ZrSn3O8 (R-3)
functional: PET-OMAD-S (machine-learned potential)
volume of the unit cell (hexagonal axes, Z = 3): 405.6 Å³
volume per atom: 11.27 Å³

tetragonal Y4BSe2S (I-4m2, No. 119)
functional: DFT-r2SCAN
volume of the conventional unit cell: 357.1 Å³
number of atoms in the cell: 16
volume per atom: 22.32 Å³

tetragonal CrTeO6 (P4mm, No. 99)
functional: PET-MAD-S 1.6 (machine-learned potential)
unit cell volume: 103.0 Å³
number of atoms in the cell: 8

B27-TiB
functional: SevenNet-0 (machine-learned potential)
unit-cell volume (Z = 4): 85.04 Å³

omega-Ta
functional: DFT-r2SCAN
volume of the unit cell (3 atoms): 55.35 Å³

orthorhombic Pb2TiSnO6 (Pmm2, No. 25)
functional: DFT-PBE
unit cell volume (10 atoms): 138.1 Å³
volume per atom: 13.81 Å³

cubic Mo4CoGaS8 (F-43m, No. 216)
functional: MACE-MPA-0 (machine-learned potential)
volume of the conventional unit cell: 958.1 Å³
number of atoms in the cell: 56

monoclinic CaY2Co4Ga2 (C2/m, No. 12)
functional: DFT-r2SCAN
unit cell volume (18 atoms): 333.2 Å³
volume per atom: 18.51 Å³

Cu2Ti2O5 (P-1)
functional: DFT-r2SCAN
conventional cell volume: 830.2 Å³
number of atoms in the cell: 72

tetragonal ScZrSi2As2 (P4mm, No. 99)
functional: DFT-r2SCAN
conventional cell volume (Z = 1): 109.6 Å³

orthorhombic Mo3CP (Cmcm, No. 63)
functional: DFT-r2SCAN
unit cell volume (Z = 4): 255.4 Å³

orthorhombic Na2CrO4 (Cmcm)
functional: DFT-r2SCAN
remark: doubtful
unit cell volume (Z = 4): 378.6 Å³
volume per atom: 13.52 Å³

Sc5Sb4S (I4/mmm)
functional: DFT-r2SCAN
conventional cell volume (20 atoms): 479.8 Å³

monoclinic Cd4Zn2Se5Te (Cm, No. 8)
functional: DFT-r2SCAN
unit-cell volume: 665.3 Å³
number of formula units Z: 2

monoclinic PtTa2S4Se2 (C2/m, No. 12)
functional: DFT (LDA)
unit cell volume (Z = 2): 337.6 Å³
volume per atom: 18.75 Å³

cubic Ca3MgO4 (Pm-3m, No. 221)
functional: DFT-HSE06
cell volume V: 102.9 Å³
number of atoms in the cell: 8